Computed values

At the PBEsol level, ZnNi8 (space group I4/mmm) shows a unit cell volume of 190.7 Å³ and a number of atoms in the cell of 18.
According to LDA, defect chalcopyrite mercury gallium selenide has a unit-cell volume of 344.3 Å³, a number of atoms in the cell of 14 and a volume per atom of 24.59 Å³.
According to PBE, WVHf (space group P3m1) has a volume of the unit cell (Z = 4) of 209.0 Å³.
According to r²SCAN, Pd2NiTe4 (space group C2/m) has a cell volume (Z = 2) of 311.4 Å³ and a volume per atom of 22.24 Å³.
At the r²SCAN level, Ti3VC2Ga2 (space group P3m1) shows a conventional cell volume (Z = 1) of 104.8 Å³.
According to r2SCAN+rVV10, WTe4O5F20 (space group P-1) has a volume of the conventional unit cell (Z = 2) of 895.2 Å³.
At the PBE+U level, CrMnAgF6 (space group P321) shows a unit cell volume (27 atoms) of 369.6 Å³.
According to r²SCAN, AlMgSiN3 (space group P2_1) has a volume of the unit cell of 126.4 Å³, a number of atoms in the cell of 12 and a volume per atom of 10.53 Å³.
At the MACE-MPA-0 (machine-learned potential) level, AlCu2Ta (space group P4mm) shows a unit cell volume (4 atoms) of 56.20 Å³.
According to r²SCAN, VTi3O8 (space group Cmmm) has a cell volume V (Z = 2) of 245.8 Å³.
At the PBEsol level, BaSrHf2O6 (space group Imm2) shows a unit cell volume of 278.9 Å³, a number of formula units Z of 2 and a volume per atom of 13.95 Å³.
At the PBEsol level, NiTi2 (space group I4/mmm) shows a unit cell volume (6 atoms) of 84.70 Å³.
According to r²SCAN, WB2 (tungsten diboride) (space group R-3m) has a volume of the unit cell (hexagonal axes, Z = 3) of 85.86 Å³.
According to MACE-MPA-0 (machine-learned potential), PbCdLa2O4Br2 (space group Amm2) has a volume of the unit cell of 456.7 Å³, a number of formula units Z of 2 and a volume per atom of 22.83 Å³.
According to r²SCAN, Nb2ON2F (space group I4/mmm) has a volume of the conventional unit cell (12 atoms) of 142.4 Å³ and a volume per atom of 11.87 Å³.
At the r²SCAN level, Cd3Zn2STe4 (space group Cm) shows a unit cell volume of 605.9 Å³ and a number of formula units Z of 2.
At the HSE06 level, Ca2YS3 (space group P-3m1) shows a conventional cell volume of 132.8 Å³ and a number of formula units Z of 1.
At the PBEsol level, ZnCd3S4 (space group Cm) shows a unit-cell volume (16 atoms) of 373.8 Å³ and a volume per atom of 23.36 Å³.
According to r2SCAN+rVV10, UCa2Tl3Te6 (space group C2/m) has a volume of the conventional unit cell of 829.9 Å³ and a number of formula units Z of 2.
At the HSE06 level, Cd4S3Se (space group Amm2) shows a unit cell volume (16 atoms) of 421.3 Å³.
At the r²SCAN level, HfTi2TaN4 (space group P-6m2) shows a cell volume V of 165.8 Å³, a number of formula units Z of 2 and a volume per atom of 10.36 Å³.
At the r²SCAN level, Hf30AuC15PBr29 (space group Cm) shows a conventional cell volume of 3239 Å³ and a number of formula units Z of 2.
According to r2SCAN+SOC, AuSbAs (space group P2_13) has a volume of the conventional unit cell (Z = 4) of 272.6 Å³.
At the r²SCAN level, PtHg3 (space group Cmmm) shows a cell volume of 186.9 Å³ and a number of atoms in the cell of 8.